DFT results

Task: estimate the r2SCAN result for the 119Sn Mössbauer spectrum of orthorhombic Ho₃Cu₄Sn₄ (Immm).
Answer: mean IS (vs. CaSnO₃ or SnO₂) 1.66 mm/s

Task: estimate the r2SCAN result for the 119Sn Mössbauer spectrum of SrInSn3 (Pnma).
Answer: mean IS (vs. CaSnO₃ or SnO₂) 2.47 mm/s

Task: estimate the r2SCAN result for the 119Sn Mössbauer spectrum of tetragonal Pd₁₂Sn₃Sb (P4/mmm).
Answer: mean IS (vs. CaSnO₃ or SnO₂) 1.69 mm/s

Task: estimate the r2SCAN result for the 119Sn Mössbauer spectrum of tetragonal EuPd₂Sn₂ (P4/nmm).
Answer: mean IS (vs. CaSnO₃ or SnO₂) 1.79 mm/s